{"compound": "FrMn(HSO4)(SO4)·2H2O", "space_group": "P1", "method": "r²SCAN+U", "energy above hull [meV/atom]": 4, "density [g/cm³]": 3.46, "formation energy with spin-orbit coupling [eV/atom]": -1.573}
{"compound": "C9H8ClNO3", "space_group": "P-1", "system": "at 1.5 GPa", "method": "evGW0@r²SCAN", "calculated band gap [eV]": 5.6}
{"compound": "Ba2InSbO6", "space_group": "Fm-3m", "system": "holes", "method": "r²SCAN + spin-orbit coupling", "Seebeck coefficient at 600 K (doping 1e+18 per cm³) [μV/K]": 808, "Seebeck coefficient at 600 K (doping 1e+19 per cm³) [μV/K]": 609, "Seebeck coefficient at 600 K (doping 1e+20 per cm³) [μV/K]": 411, "Seebeck coefficient at 600 K (doping 1e+21 per cm³) [μV/K]": 215}
{"compound": "Be3Zn3S4Te2", "space_group": "P3m1", "method": "WC", "hole mass (harmonic mean over directions) [m_e]": 0.356}
{"compound": "La8Bi3SbTe4", "space_group": "R-3m", "system": "121Sb Mössbauer parameters", "method": "r²SCAN+rVV10", "isomer shift against InSb (Sb) [mm/s]": 1.22, "quadrupole coupling (Sb) [mm/s]": -0.63, "field gradient Vzz (Sb) [×10²¹ V/m²]": 1.44, "field gradient's asymmetry (Sb)": 0.00}
{"compound": "K3SiTe3", "space_group": "C2/m", "system": "electrons", "method": "r²SCAN + spin-orbit coupling", "Seebeck coefficient at 900 K (doping 1e+18 per cm³) [μV/K]": -644, "Seebeck coefficient at 900 K (doping 1e+19 per cm³) [μV/K]": -446, "Seebeck coefficient at 900 K (doping 1e+20 per cm³) [μV/K]": -252, "Seebeck coefficient at 900 K (doping 1e+21 per cm³) [μV/K]": -80}
{"compound": "Sn3Si2Ge", "space_group": "Imm2", "method": "hybrid DFT (HSE06)", "lowest optical phonon at the zone centre (negative if imaginary) [cm⁻¹]": 65.73}
{"compound": "Pr4NS3Cl3", "space_group": "P63mc", "method": "DFT (r2SCAN)", "rms displacement along one axis at 298 K (Pr) [Å]": 0.110, "rms displacement along one axis at 298 K (N) [Å]": 0.089, "rms displacement along one axis at 298 K (S) [Å]": 0.116, "rms displacement along one axis at 298 K (Cl) [Å]": 0.131}
{"compound": "zircon-type terbium arsenate", "system": "electron transport", "method": "r²SCAN + spin-orbit coupling", "Seebeck coefficient at 300 K (doping 1e+18 per cm³) [μV/K]": -394, "Seebeck coefficient at 300 K (doping 1e+19 per cm³) [μV/K]": -204, "Seebeck coefficient at 300 K (doping 1e+20 per cm³) [μV/K]": -65}
{"compound": "CuPuBr5", "space_group": "C2/c", "method": "r²SCAN+U+rVV10", "formation energy [eV/atom]": -1.2}
{"compound": "Be2SnSiAs4", "space_group": "P2221", "system": "interstitial H", "method": "r²SCAN+rVV10, against HSE06's band edges", "defect's donor level, below the conduction-band bottom [eV]": 0.82, "defect's acceptor level, above the valence-band top [eV]": 0.54, "defect's deepest level, from the nearer band edge [eV]": 0.54, "formation energy of interstitial H⁺ at the valence-band top [eV]": 1.47}
{"compound": "Ba2CrHfO6", "space_group": "I4/mmm", "method": "r²SCAN + spin-orbit coupling", "orbital moments (spins along a, Cr) [μB]": -0.048}